[r²SCAN] ruthenium zinc phosphide RuZnP (Pnma, No. 62), 99Ru Mössbauer effect: Ru Mössbauer isomer shift with respect to ruthenium metal = -0.38 mm/s, Ru quadrupole coupling constant = 0.14 mm/s, V_zz(Ru) = 1.87 ×10²¹ V/m², (V_xx − V_yy)/V_zz at the Ru site = 0.36
[r2SCAN+rVV10] La6RuTe5 (C2/m), 99Ru Mössbauer spectrum: Ru Mössbauer isomer shift with respect to ruthenium metal = 0.49 mm/s, Ru quadrupole coupling constant = -0.05 mm/s, V_zz(Ru) = -0.66 ×10²¹ V/m², (V_xx − V_yy)/V_zz at the Ru site = 0.50
[r2SCAN+rVV10] RuBr4 (P2/m), 99Ru Mössbauer spectrum: Ru Mössbauer isomer shift with respect to ruthenium metal = -0.47 mm/s, Ru quadrupole coupling constant = 0.49 mm/s, V_zz(Ru) = 6.34 ×10²¹ V/m², (V_xx − V_yy)/V_zz at the Ru site = 0.43
[r²SCAN] LaNb2Ru2 intermetallic (I4/mmm, No. 139), 99Ru Mössbauer effect: Ru Mössbauer isomer shift with respect to ruthenium metal = 0.39 mm/s, Ru quadrupole coupling constant = -0.76 mm/s, V_zz(Ru) = -9.78 ×10²¹ V/m², (V_xx − V_yy)/V_zz at the Ru site = 0.00
[r2SCAN+rVV10] C8H7IO2Ru (P-1, No. 2), 99Ru Mössbauer effect: Ru Mössbauer isomer shift with respect to ruthenium metal = -0.25 mm/s, Ru quadrupole coupling constant = 0.82 mm/s, V_zz(Ru) = 10.6 ×10²¹ V/m², (V_xx − V_yy)/V_zz at the Ru site = 0.66
[r²SCAN] barium praseodymium ruthenium oxide Ba2PrRuO6 (C2/m, No. 12), 99Ru Mössbauer effect: Ru Mössbauer isomer shift with respect to ruthenium metal = 0.09 mm/s, Ru quadrupole coupling constant = 0.02 mm/s, V_zz(Ru) = 0.27 ×10²¹ V/m², (V_xx − V_yy)/V_zz at the Ru site = 0.27
[r²SCAN] TaNi2Ru intermetallic (I4/mmm, No. 139), 99Ru Mössbauer effect: Ru Mössbauer isomer shift with respect to ruthenium metal = 0.04 mm/s, Ru quadrupole coupling constant = -0.98 mm/s, V_zz(Ru) = -12.7 ×10²¹ V/m², (V_xx − V_yy)/V_zz at the Ru site = 0.00
[r²SCAN] Sc2Ru2In intermetallic (Immm, No. 71), 99Ru Mössbauer effect: Ru Mössbauer isomer shift with respect to ruthenium metal = 0.04 mm/s, Ru quadrupole coupling constant = -0.17 mm/s, V_zz(Ru) = -2.16 ×10²¹ V/m², (V_xx − V_yy)/V_zz at the Ru site = 0.09